Crystal & Space group & Method & Result \\
\hline
Ti$_{4}$Ge$_{2}$SnPb & P2/m, No. 10 & DFT-LDA & conventional cell volume (Z = 1) 148.5 Å³; volume per atom 18.57 Å³ \\
In5AlP4As2 & P3m1 & DFT (PBEsol) & unit cell volume (Z = 1) 304.7 Å³ \\
KH (potassium hydride) & Fm-3m, No. 225 & DFT (PBE) & unit cell volume 184.7 Å³; number of formula units Z 4 \\
NbSeS & R3m, No. 160 & rev-vdW-DF2 & cell volume V (hexagonal axes) 185.9 Å³; number of formula units Z 3; volume per atom 20.66 Å³ \\
CuO (copper oxide) & P4$_{2}$/mmc, No. 131 & PET-MAD-S 1.6 (machine-learned potential) & unit cell volume (4 atoms) 42.73 Å³; volume per atom 10.68 Å³ \\
MgZnSSe & Pm, No. 6 & r2SCAN meta-GGA & conventional cell volume 181.3 Å³; number of atoms in the cell 8; volume per atom 22.67 Å³ \\
Ruddlesden–Popper Sr$_{4}$Ti$_{3}$O$_{10}$ & - & PET-MAD-S 1.6 (machine-learned potential) & volume of the conventional unit cell (Z = 2) 429.5 Å³ \\
HfWVC$_{3}$ (hafnium tungsten vanadium carbide) & P-3m1, No. 164 & optB88-vdW & unit cell volume 126.6 Å³; number of formula units Z 2 \\